DFT results

Q: What does DFT-PBEsol give for ZrN in P-62m?
A: The bulk modulus B is 223 GPa.
Experiment gives ZrN (Fm-3m) a bulk modulus of 248 GPa.

Q: What does r2SCAN+rVV10 give for amorphous Ta2O5-Nb2O5-ZrO2-Ga2O3 (molar ratio 53.6:20:18.2:8.2) (remark: a learned potential made the glass)?
A: The ε_∞ is 4.29 and the static dielectric constant is 21.0.

Q: What does DFT-r2SCAN give for Ba2ScV3O11 in P21/c?
A: The electron DOS effective mass is 9.2 m_e, the electron effective density of states (Nc) at 300 K is 7e+20 per cm³, the energy separation to the next conduction band is 0.00 eV, the m_h* is 8.0 m_e, the density of states effective mass of holes is 10 m_e and the 300 K effective density of valence-band states N_V is 8.3e+20 per cm³.

Task: estimate the DFT-r2SCAN result for MnRhCuZn in I-4m2.
Answer: largest sphere-integrated spin magnetisation 3.83 μ_B

Q: What does DFT-r2SCAN give for ScZn11Al in C2/m (remark: metallic, and in good metals electrons carry most of the heat)?
A: The bulk-to-shear modulus ratio is 1.62, the longitudinal wave speed c_L is 5.07 km/s, the shear-wave speed c_s is 2.95 km/s, the average sound velocity is 3.27 km/s, the Θ_D is 396 K and the κ_min is 1.0 W/m·K.

Q: What does DFT-r2SCAN give for VRhAs in Pnma?
A: The hole mass along the a-axis is 0.60 m_e, the hole effective mass along b is 1.1 m_e and the hole eff. mass (c direction) is 1.1 m_e.

Task: estimate the DFT-r2SCAN result for SrNi3 in R-3m.
Answer: g(E_F) 0.91 per eV per atom

Q: What does DFT-r2SCAN give for HfNbZn4 in F-43m?
A: The magnitude of the Hf spin magnetic moment with spin-orbit coupling is 0.27 μ_B and the magnitude of the Nb spin magnetic moment with spin-orbit coupling is 0.84 μ_B.

Q: What does DFT-PBEsol give for Ru2Ge in Fm-3m?
A: The lowest Γ-point phonon frequency excluding acoustic modes (imaginary reported as negative) is 159.4 cm^-1.

Q: What does r2SCAN+U give for Ni5O6 in C2/m?
A: The G is 89.6 GPa, the modulus of elasticity is 228 GPa, the Poisson's coefficient ν is 0.27, the mass density is 6.12 g cm⁻³, the modulus of hydrostatic compression is 164 GPa and the universal anisotropy index A^U is 0.13.

Q: What does DFT-r2SCAN give for a complex of interstitial H and substitutional Nb on the Hf site in monoclinic HfO2?
A: The ε(2+/1+) − E_v is 2.93 eV, the ε(1+/0) − E_v is 2.59 eV, the ε(0/1−) − E_v is 3.60 eV and the ε(1−/2−) − E_v is 4.27 eV.

Task: estimate the DFT-r2SCAN result for Ca5In2As in I4/mcm.
Answer: Ca 3d partial density of states at the Fermi level per eV per Ca atom 0.31, In 5s partial density of states at the Fermi level per eV per In atom 0.022, In 5p partial density of states at the Fermi level per eV per In atom 0.76, As 4s partial density of states at the Fermi level per eV per As atom 0.003 and As 4p partial density of states at the Fermi level per eV per As atom 0.22

Task: estimate the DFT-r2SCAN result for D024 TiPd3.
Answer: ρ(300 K) 36.0 uOhm cm

Task: estimate the r2SCAN+U and HSE06 result for NiTi3Sn2(PO4)6 in R3.
Answer: static k value 12.4

Task: estimate the PBE+U result for Co3Fe2RuO8 in Cm.
Answer: volume per atom 11.0 Å³ per atom

Q: What does HSE06+SOC give for In0.4375Ga0.5625Sb/In0.1875Al0.8125Sb on In0.25Al0.75Sb(001)?
A: The CBO (In0.1875Al0.8125Sb relative to In0.4375Ga0.5625Sb) is 0.791 eV, the VBO (In0.4375Ga0.5625Sb relative to In0.1875Al0.8125Sb) is 0.396 eV, the computed E_g(In0.4375Ga0.5625Sb) is 0.256 eV and the computed E_g(In0.1875Al0.8125Sb) is 1.44 eV.